First-principles data

At the WC level, NbCr<sub>3</sub> (space group Immm) shows a mean atomic volume of 12.9 Å^3/atom.
At the r2SCAN+rVV10 level, K<sub>4</sub>TlLa<sub>3</sub>S<sub>8</sub> (space group R-3m) shows a m<sub>e</sub>* of 0.30 mₑ.
At the r2SCAN+rVV10 level, BaZnOTe (space group P63mc) (at 300 K) shows a frequency at 50% cumulative lattice thermal conductivity for 100 nm grains of 56 cm^-1 and a frequency at 90% cumulative lattice thermal conductivity for 100 nm grains of 113 cm^-1.
At the r²SCAN level, Ca<sub>2</sub>Pt<sub>3</sub>Ge<sub>5</sub> (space group Ibam) shows a real permittivity ε′ at 633 nm of -2.9 and an imaginary part of the dielectric constant at a wavelength of 633 nm of 17.